{"formula": "NiTe2", "sg": "Pnnm", "xc": "r2SCAN+rVV10", "cell volume V [Å³]": 134.5, "number of atoms in the cell": 6, "volume per atom [Å³]": 22.41}
{"formula": "SnGeTe2", "sg": "Pmn21", "xc": "optB88-vdW", "cell volume V [Å³]": 261.1, "number of atoms in the cell": 8}